TaIr in Pmma, no. 51 / r²SCAN, from the optical spectrum / plasma energy of the free electrons 5.42 eV
Mg2Tl in I41/amd / r²SCAN, from the optical spectrum / plasma energy of the free electrons 6.65 eV
Y₂PtAg in Fm-3m, no. 225, wavelength: 633, thickness: 10 / PBEsol, from the optical spectrum / plasma energy of the free electrons 5.13 eV
Pt₂GaAl₂ in P-3m1, no. 164, wavelength: 633, thickness: 10 / PBE, from the optical spectrum / plasma energy of the free electrons 5.37 eV
NaIrB in P4/nmm, no. 129 / r²SCAN, from the optical spectrum / plasma energy of the free electrons 4.05 eV
PdBi2 in I4/mmm / r²SCAN+rVV10, from the optical spectrum / plasma energy of the free electrons 6.45 eV
HfZrSe3 in C2/m / r²SCAN, from the optical spectrum / plasma energy of the free electrons 3.88 eV
Li₅H₃ in P-3m1, no. 164 / r²SCAN, from the optical spectrum / plasma energy of the free electrons 3.95 eV
KIn₂C₄ in P6/mmm, no. 191 / r²SCAN+rVV10, from the optical spectrum / plasma energy of the free electrons 3.46 eV
AgTi₂Si₂N₅ in P-3m1, no. 164 / r²SCAN+rVV10, from the optical spectrum / plasma energy of the free electrons 3.79 eV
KBaGe₃Te in Cmcm, no. 63, wavelength: 633, thickness: 10 / r²SCAN+rVV10, from the optical spectrum / plasma energy of the free electrons 4.09 eV
pyrite-type Ir₃Te₈ in R-3, no. 148 / r²SCAN+rVV10, from the optical spectrum / plasma energy of the free electrons 2.44 eV